Computed values

Q: What does DFT-PBEsol give for La2AgMg [Amm2, no. 38]?
A: The unit cell volume (Z = 2) is 219.2 Å³.

Task: estimate the r²SCAN+rVV10 result for Sr2Zn2Bi3 [Cmcm].
Answer: unit cell volume 820.4 Å³ and number of formula units Z 4

Task: estimate the DFT-PBEsol result for hafnium carbide [P63mc, no. 186].
Answer: unit cell volume 114.6 Å³ and number of atoms in the cell 8

Q: What does r²SCANh give for MgHgZn3S3Te2 [Cm]?
A: The unit cell volume is 494.1 Å³ and the number of formula units Z is 2.

Task: estimate the DFT (r2SCAN) result for ZnAlSiN3 [P21, no. 4].
Answer: unit cell volume (Z = 4) 247.7 Å³

Q: What does DFT (r2SCAN) give for Hf4Zr5N9 [I4/mmm, no. 139]?
A: The unit cell volume (36 atoms) is 427.0 Å³.

Q: What does DFT-PBEsol give for LiDy2Si2 [P4/mbm, no. 127]?
A: The unit cell volume (Z = 2) is 206.3 Å³.

Task: estimate the hybrid DFT (HSE06) result for Hg2MoTe2O8 [C2/c, no. 15].
Answer: unit cell volume (Z = 4) 1293 Å³ and volume per atom 24.87 Å³

Task: estimate the hybrid DFT (HSE06) result for KLi2SeCl [I4mm, no. 107].
Answer: unit cell volume (10 atoms) 236.3 Å³

Q: What does r²SCAN+rVV10 give for InAlSn3N4 [R3m, no. 160]?
A: The unit cell volume (hexagonal axes, 27 atoms) is 425.0 Å³.

Q: What does DFT (r2SCAN) give for tetragonal calcium tungstate?
A: The unit cell volume is 312.0 Å³, the number of formula units Z is 4 and the volume per atom is 13.00 Å³.

Task: estimate the PW91 result for AlZrTaC3 [C2/m, no. 12].
Answer: unit cell volume (24 atoms) 275.4 Å³

Q: What does r²SCAN+rVV10 give for CaLa5Bi6 [C2/m, no. 12]?
A: The unit cell volume (24 atoms) is 865.2 Å³.

Task: estimate the DFT (r2SCAN) result for DyErY2N4 [P2/m, no. 10].
Answer: unit cell volume 115.8 Å³ and number of atoms in the cell 8

Q: What does vdW-DF3-opt1 give for face-centered cubic argon?
A: The unit cell volume (4 atoms) is 135.3 Å³.

Q: What does DFT-PBEsol give for CdZn7S5Se3 [P3m1, no. 156]?
A: The unit cell volume is 336.3 Å³ and the number of atoms in the cell is 16.

Q: What does r²SCAN+D4 give for Zr5Te6 [Pm]?
A: The unit cell volume (Z = 1) is 288.8 Å³.

Q: What does PET-OMAD-S (machine-learned potential) give for Au2GeSe2Te [Imm2]?
A: The unit cell volume (12 atoms) is 317.1 Å³.

Q: What does r²SCAN+rVV10 give for Ba2PH [P21/c, no. 14]?
A: The unit cell volume (Z = 4) is 466.7 Å³.

Task: estimate the PET-OMat-S (machine-learned potential) result for SrAuSn3 [I4mm, no. 107].
Answer: unit cell volume 285.8 Å³ and number of formula units Z 2

Q: What does DFT-PBEsol give for Ba2ScBiO6 [R-3]?
A: The unit cell volume (hexagonal axes) is 436.9 Å³ and the number of formula units Z is 3.

Task: estimate the r²SCAN+D3(BJ) result for nickel disulfide [P-3m1, no. 164].
Answer: unit cell volume 45.75 Å³, number of atoms in the cell 3 and volume per atom 15.25 Å³

Task: estimate the SevenNet-l3i5 (machine-learned potential) result for YLaNi4Ga2 [P-6m2, no. 187].
Answer: unit cell volume 139.8 Å³ and number of atoms in the cell 8

Task: estimate the DFT-PBEsol result for CdGa2PbAs4 [I-42m].
Answer: unit cell volume 414.1 Å³ and number of formula units Z 2

Task: estimate the revPBE result for ScGaN2 [P-4m2, no. 115].
Answer: unit cell volume 54.45 Å³ and number of atoms in the cell 4

Task: estimate the DFT-PBEsol result for TaAl2 [P6222, no. 180].
Answer: unit cell volume (9 atoms) 148.3 Å³

Q: What does r²SCAN+U+rVV10 give for Mn2FeWO6 [P1]?
A: The unit cell volume (10 atoms) is 112.0 Å³.

Task: estimate the PET-OMat-S (machine-learned potential) result for TaWNb2P4 [Amm2, no. 38].
Answer: unit cell volume 250.8 Å³ and number of formula units Z 2

Q: What does DFT-PBEsol give for Ca6STeSe4 [C2/m, no. 12]?
A: The unit cell volume is 617.3 Å³, the number of atoms in the cell is 24 and the volume per atom is 25.72 Å³.

Q: What does rVV10 give for bismuth oxyfluoride [R-3m, no. 166]?
A: The unit cell volume (hexagonal axes, 18 atoms) is 285.0 Å³.

Task: estimate the DFT (r2SCAN) result for Al3As2Sb [P3m1, no. 156].
Answer: unit cell volume (Z = 1) 150.0 Å³

Q: What does SevenNet-0 (machine-learned potential) give for hafnium titanate [P2/c, no. 13] (remark: doubtful: the cells may differ in a second way, such as a distortion that only some of them made, so their differences needn't come from the stated change)?
A: The unit cell volume (12 atoms) is 136.6 Å³.